r2SCAN meta-GGA gives Sr₁₀RhRu₄O₂₀ in #87 an average atomic basin volume of strontium from Bader analysis of 16.4 Å^3, an average atomic basin volume of rhodium from Bader analysis of 10.8 Å^3, an average atomic basin volume of ruthenium from Bader analysis of 10.0 Å^3 and an average atomic basin volume of oxygen from Bader analysis of 13.3 Å^3.

HSE06 hybrid DFT predicts that Cs₃Rb₃ZnCoO₅ in #8 has a maximum magnitude of the atomic-sphere moment μ(Co) of 2.40 Bohr magnetons and a maximum magnitude of the atomic-sphere moment μ(O) of 0.16 Bohr magnetons.

r2SCAN meta-GGA predicts that Ba₂AuIn₃Sn₄ in #115 has an EFG tensor eigenvalue Vzz for Ba of -1.81 ×10²¹ V/m², a quadrupole asymmetry parameter for barium of 0.55, a magnitude of the Ba quadrupole coupling constant of 10.3 MHz and a highest Ba NQR frequency of 5.41 MHz.

r2SCAN meta-GGA predicts that Sr₆N₃Br₂F in #164 has an energy above the hull (EAH) of 6 meV atom⁻¹, a cohesive energy (E_coh) of 4.09 eV atom⁻¹ and a mass per unit volume of 4.58 g/cm^3.

SevenNet-l3i5 (machine-learned potential) predicts that Fe₃PtB₂ in #42 (same cell size and shape as Fe₃NiB₂) has a frequency of the lowest Γ-point optical mode (negative values denote imaginary frequencies) of -251.1 1/cm.

r²SCAN+rVV10 predicts that Cs₄La₃PuS₈ in #166 has a volume of 31.8 Å3/atom.

DFT (PBEsol) gives Na_Sn in hexagonal Ti₃Sn (1 in every 6 substituted) an average DOS within approximately ±0.4 eV of the Fermi level of 1.190 states/eV per atom.

HSE12s predicts that W₂IrCo in #139 has a frequency of the lowest Γ-point optical mode (negative values denote imaginary frequencies) of 133.9 1/cm.